Calculated properties

monoclinic CrPSe2S2 (C2/m, #12) | r²SCAN+rVV10 shifted to the HSE06 gap | theoretical absorption threshold measured from the band-gap energy 0.52 eV | photon energy at which the direct absorption coefficient reaches 10 μm⁻¹ 2.62 eV | absorption coefficient at 589 nm from direct transitions 0.18 per μm | η_max of an ideal 0.5 μm thick solar cell (direct transitions only) 13.2 %
SrGdCuTe3 (Cmcm) | r²SCAN+rVV10 shifted to the HSE06 gap | theoretical absorption threshold measured from the band-gap energy 0.42 eV | photon energy at which the direct absorption coefficient reaches 10 μm⁻¹ 2.57 eV | absorption coefficient at 589 nm from direct transitions 3.7 per μm | η_max of an ideal 0.5 μm thick solar cell (direct transitions only) 19.4 %
orthorhombic Ag2CsSbSe4 (I222, #23) | r²SCAN+rVV10 shifted to the HSE06 gap | theoretical absorption threshold measured from the band-gap energy 0.84 eV | photon energy at which the direct absorption coefficient reaches 10 μm⁻¹ 2.62 eV | absorption coefficient at 589 nm from direct transitions 0.79 per μm | η_max of an ideal 0.5 μm thick solar cell (direct transitions only) 14.5 %
tetragonal lead cadmium telluride Pb4CdTe5 (I4/mmm, #139) | r²SCAN+rVV10 shifted to the HSE06 gap | theoretical absorption threshold measured from the band-gap energy 0.75 eV | photon energy at which the direct absorption coefficient reaches 10 μm⁻¹ 1.70 eV | absorption coefficient at 589 nm from direct transitions 83 per μm | η_max of an ideal 0.5 μm thick solar cell (direct transitions only) 10.8 %
triclinic C30H24N4 (P-1, #2) | r²SCAN+rVV10 shifted to the HSE06 gap | theoretical absorption threshold measured from the band-gap energy 0.01 eV | absorption coefficient at 589 nm from direct transitions 0.13 per μm | η_max of an ideal 0.5 μm thick solar cell (direct transitions only) 11.6 %
rhombohedral vanadium molybdenum selenide V4MoSe10 (R3m, #160) | r²SCAN+rVV10 shifted to the HSE06 gap | theoretical absorption threshold measured from the band-gap energy 0.45 eV | photon energy at which the direct absorption coefficient reaches 10 μm⁻¹ 1.41 eV | absorption coefficient at 589 nm from direct transitions 35 per μm | η_max of an ideal 0.5 μm thick solar cell (direct transitions only) 3.5 %
Tl2Zn2CrSe4 (C2/m) | r²SCAN+rVV10 shifted to the HSE06 gap | theoretical absorption threshold measured from the band-gap energy 0.66 eV | photon energy at which the direct absorption coefficient reaches 10 μm⁻¹ 2.79 eV | absorption coefficient at 589 nm from direct transitions 0.00 per μm | η_max of an ideal 0.5 μm thick solar cell (direct transitions only) 11.6 %
tetragonal PdTlPS4 (I4/mcm, #140) | r²SCAN+rVV10 shifted to the HSE06 gap | theoretical absorption threshold measured from the band-gap energy 0.47 eV | photon energy at which the direct absorption coefficient reaches 10 μm⁻¹ 3.09 eV | absorption coefficient at 589 nm from direct transitions 0.00 per μm | η_max of an ideal 0.5 μm thick solar cell (direct transitions only) 10.7 %